When the sodium tantalum tungsten antimonide NaTa6W7Sb2 (#123) is calculated with DFT (r2SCAN), the cell volume V is 291.8 Å³ and the number of formula units Z is 1.
When the potassium thallium bromide KTlBr2 (#164) is calculated with PET-MAD-S 1.6 (machine-learned potential), the cell volume V is 147.9 Å³, the number of atoms in the cell is 4 and the volume per atom is 36.97 Å³.
When the zirconium ruthenium telluride ZrRuTe (#216) is calculated with r2SCAN+rVV10, the cell volume V is 246.8 Å³ and the number of formula units Z is 4.
When TaWCN (Pmm2) is calculated with MACE-MPA-0 (machine-learned potential), the cell volume V (Z = 2) is 84.96 Å³ and the volume per atom is 10.62 Å³.